Simulation summary

K₃Zn₂F₇ (I4/mmm, no. 139), +2.4% (100) biaxial strain
functional: DFT (r2SCAN)
remark: without LO-TO splitting
ω_max(Γ): 459 1/cm

amorphous Si42Ge27Se26Te5
functional: r2SCAN+rVV10
remark: a learned potential made the glass
harmonic vibrational heat capacity per unit mass at 100 K: 0.224 J g⁻¹ K⁻¹
harmonic vibrational heat capacity per unit mass at 150 K: 0.292 J g⁻¹ K⁻¹
harmonic vibrational heat capacity per unit mass at 200 K: 0.335 J g⁻¹ K⁻¹
harmonic vibrational heat capacity per unit mass at 250 K: 0.362 J g⁻¹ K⁻¹
harmonic vibrational heat capacity per unit mass at 300 K: 0.379 J g⁻¹ K⁻¹
harmonic vibrational heat capacity per unit mass at 400 K: 0.399 J g⁻¹ K⁻¹

ZnGeAsP (R3m, no. 160)
functional: DFT (r2SCAN)
rigidity modulus: 42.4 GPa
Young's modulus E: 106 GPa
Poisson's ratio σ: 0.25
volumetric mass density: 4.73 g/cm3
bulk modulus: 69.2 GPa
elastic anisotropy (universal index): 0.48

Fe₆GaGe (P4/mmm, no. 123)
functional: DFT (r2SCAN)
electronic density of states at the Fermi level N(E_F): 0.45 per eV per atom

BiTaO4 (Pnna), Zr on Ta's site
functional: derived from HSE06, and from the study of a defect (r2SCAN, against HSE06's band edges)
depth of the dopant acceptor level from the nearest band edge: 0.78 eV

MnNi₄Pt₅ (Pmmm, no. 47)
functional: DFT (r2SCAN)
plasma energy ħω_p: 5.12 eV
v_F,rms: 3.87 ×10⁵ m/s
ρλ: 9.05 ×10⁻¹⁶ Ω m²
plasma frequency along the direction where it is lowest: 4.29 eV
largest principal value of ω_p: 6.16 eV
best-axis ρλ: 6.53 ×10⁻¹⁶ Ω m²

Eu₂Co(BO₃)₂ (C2/m, no. 12)
functional: r2SCAN+U
Curie temperature (Tc): 29 K
mean-field transition temperature T_MF: 60 K
Curie–Weiss temperature: -11 K

rhombohedral GeSb₂Te₄(0001) covered by orthorhombic BaBr₂(001)
functional: r2SCAN+rVV10
ideal work of separation (W_sep): 0.242 J/m2
shortest interfacial contact distance: 3.41 Å
interface dipole potential step ΔV: 0.146 eV